DFT results

compound & space group & theory & result \\
\hline
FeSb(P2O7)2 & Pna2_1 & r²SCAN+U & sizes of spin moments (with spin-orbit coupling, Fe) 4.10 μB \\
Ca3PuHf2N6 & C2/m & r2SCAN & sizes of spin moments (with spin-orbit coupling, Pu) 3.43 μB; net spin moment (with spin-orbit coupling) 3.85 μB per formula unit \\
HgCd2AuO4 & C2/m & r2SCAN & sizes of spin moments (with spin-orbit coupling, Au) 0.18 μB \\
NpO2Br & P2_1/m & r²SCAN+rVV10 & sizes of spin moments (with spin-orbit coupling, Np) 1.60 μB \\
Ra6PuO8 & Fm-3m & r²SCAN+U & sizes of spin moments (with spin-orbit coupling, Pu) 3.42 μB; net spin moment (with spin-orbit coupling) 3.84 μB per formula unit \\
YNiTe2 & P2/m & r²SCAN+rVV10 & sizes of spin moments (with spin-orbit coupling, Ni) 0.31 μB \\
HgCoF2 & R-3m & r²SCAN+U+rVV10 & sizes of spin moments (with spin-orbit coupling, Co) 2.64 μB; net spin moment (with spin-orbit coupling) 2.99 μB per formula unit \\
InGaUCl6 & P-31c & r²SCAN+U & sizes of spin moments (with spin-orbit coupling, U) 1.78 μB; net spin moment (with spin-orbit coupling) 1.90 μB per formula unit \\
copper(II) tantalate & C2/m & r2SCAN & sizes of spin moments (with spin-orbit coupling, Cu) 0.68 μB \\
K2PbCoO4 & I-4 & r²SCAN+U & sizes of spin moments (with spin-orbit coupling, Co) 2.48 μB; net spin moment (with spin-orbit coupling) 3.00 μB per formula unit \\
beta1-potassium hexafluorouranate(IV) & - & r²SCAN+U & sizes of spin moments (with spin-orbit coupling, U) 1.61 μB \\
WFe2Pt & P4/mmm & r2SCAN & sizes of spin moments (with spin-orbit coupling, Fe) 2.47 μB \\
BiMnWO6 & Cc & r²SCAN+U & sizes of spin moments (with spin-orbit coupling, Mn) 3.32 μB; net spin moment (with spin-orbit coupling) 3.99 μB per formula unit \\
SrCrReO6 & P312 & r²SCAN+U & sizes of spin moments (with spin-orbit coupling, Cr) 2.37 μB \\
CoRh6Pt5 & Immm & r2SCAN & sizes of spin moments (with spin-orbit coupling, Co) 2.34 μB; sizes of spin moments (with spin-orbit coupling, Rh) 0.45 μB; sizes of spin moments (with spin-orbit coupling, Pt) 0.19 μB; net spin moment (with spin-orbit coupling) 5.78 μB per formula unit \\
Rb4AmO4 & C2/m & r2SCAN & sizes of spin moments (with spin-orbit coupling, Am) 4.42 μB; net spin moment (with spin-orbit coupling) 4.83 μB per formula unit \\